Computed values

At the DFT-HSE06 level, hexagonal CaIn₂P₂ (P6₃/mmc) shows a volume of the conventional unit cell of 247.7 Å³ and a number of formula units Z of 2.

According to SevenNet-0 (machine-learned potential), rhombohedral ordered KBa₁.₅Sr₁.₅ (R3m) has a volume of the conventional unit cell (hexagonal axes) of 1436 Å³, a number of atoms in the cell of 24 and a volume per atom of 59.81 Å³.

At the DFT-r2SCAN level, MgPdPtSn (F-43m) shows a volume of the conventional unit cell of 267.8 Å³, a number of atoms in the cell of 16 and a volume per atom of 16.74 Å³.

According to DFT-r2SCAN, rock-salt LaP has a volume of the conventional unit cell (Z = 4) of 223.8 Å³ and a volume per atom of 27.98 Å³.

At the DFT-r2SCAN level, trigonal Ga₂NAs (P3m1) shows a volume of the conventional unit cell (Z = 1) of 66.75 Å³.

According to r²SCAN+D4, rhombohedral CaAsTe₃ (R3̄) has a volume of the conventional unit cell (hexagonal axes, Z = 6) of 1045 Å³ and a volume per atom of 34.83 Å³.

At the DFT-r2SCAN level, wurtzite AlN (P6₃mc) shows a volume of the conventional unit cell (Z = 2) of 41.60 Å³.

According to DFT-r2SCAN, orthorhombic WNi₃Pd₂ (Cmmm) has a volume of the conventional unit cell of 153.2 Å³, a number of atoms in the cell of 12 and a volume per atom of 12.77 Å³.

According to DFT-r2SCAN, ZrB (Cmcm) has a volume of the conventional unit cell (Z = 4) of 108.3 Å³.

At the DFT-r2SCAN level, tetragonal Ti₈O₅N₃F₈ (P4/mmm) shows a volume of the conventional unit cell (24 atoms) of 256.3 Å³.

At the DFT-r2SCAN level, vacancy-ordered double perovskite Rb₂SnCl₆ (Fm3̄m) shows a volume of the conventional unit cell of 1055 Å³, a number of formula units Z of 4 and a volume per atom of 29.29 Å³.

According to DFT-r2SCAN, monoclinic ordered Co₄Sn₀.₅Ge₀.₅ (C2/m) has a volume of the conventional unit cell (20 atoms) of 268.7 Å³.

According to DFT (LDA), trigonal CdMg₅Se₆ (P3m1) has a volume of the conventional unit cell of 306.7 Å³, a number of atoms in the cell of 12 and a volume per atom of 25.56 Å³.

At the TM level, trigonal In₄NP₂Sb (P3m1) shows a volume of the conventional unit cell (Z = 1) of 197.1 Å³ and a volume per atom of 24.64 Å³.

According to DFT-PBE, TlPbI3 (Pm-3m) has a volume of the conventional unit cell (5 atoms) of 255.5 Å³.

At the DFT-PBEsol level, orthorhombic InGa₃As₃Bi (Amm2) shows a volume of the conventional unit cell (Z = 2) of 418.4 Å³.

According to DFT-r2SCAN, monoclinic Ag₈AuTa₇F₄₈ (C2/m) has a volume of the conventional unit cell of 1847 Å³, a number of atoms in the cell of 128 and a volume per atom of 14.43 Å³.

According to PET-OMat-S (machine-learned potential), rhombohedral SrZrN₂ (R3̄m) has a volume of the conventional unit cell (hexagonal axes, 12 atoms) of 176.9 Å³ and a volume per atom of 14.74 Å³.

At the MACE-MPA-0 (machine-learned potential) level, orthorhombic LaTaO₄ (Cmmm) shows a volume of the conventional unit cell of 179.9 Å³ and a number of atoms in the cell of 12.

According to MACE-MPA-0 (machine-learned potential), Pd5Cu3 (P4/mmm) has a volume of the conventional unit cell (Z = 1) of 114.1 Å³ and a volume per atom of 14.26 Å³.

According to DFT-r2SCAN, cubic Mg₇SnTe₈ (F4̄3m) has a volume of the conventional unit cell (64 atoms) of 2253 Å³.

At the r²SCAN+D3(BJ) level, rhombohedral LaFI₂ (R3m) shows a volume of the conventional unit cell (hexagonal axes, Z = 3) of 376.0 Å³.

At the AM05 level, spinel ZnCr₂Se₄ shows a volume of the conventional unit cell (Z = 8) of 1135 Å³.

According to GFN1-xTB (tight binding), trigonal Si₅Ge₇ (P3) has a volume of the conventional unit cell of 279.7 Å³ and a number of atoms in the cell of 12.

According to PET-MAD-S 1.6 (machine-learned potential), cubic MgYAu₂ (Fm3̄m) has a volume of the conventional unit cell of 334.5 Å³ and a number of formula units Z of 4.

At the DFT-r2SCAN level, LiBH3 (C2/m) shows a volume of the conventional unit cell of 145.0 Å³ and a number of atoms in the cell of 20.

According to DFT-r2SCAN, tetragonal NbZrCN (P4/mmm) has a volume of the conventional unit cell of 46.79 Å³ and a number of formula units Z of 1.

According to DFT-r2SCAN, tetragonal Fe₄Ir (I4/m) has a volume of the conventional unit cell (Z = 2) of 124.5 Å³.

According to DFT-r2SCAN, trigonal AgWSbO₆ (P3̄1c) has a volume of the conventional unit cell (18 atoms) of 242.8 Å³.

According to DFT-r2SCAN, monoclinic AgHg₂InSeS₃ (Cm) has a volume of the conventional unit cell of 417.9 Å³ and a number of atoms in the cell of 16.

At the MACE-MPA-0 (machine-learned potential) level, tetragonal GaSb (I4̄m2) shows a volume of the conventional unit cell of 119.3 Å³ and a number of atoms in the cell of 4.

According to r²SCAN+D3(BJ), triclinic C₁₀H₁₀Br₂N₂ (P1̄) has a volume of the conventional unit cell (24 atoms) of 278.0 Å³ and a volume per atom of 11.58 Å³.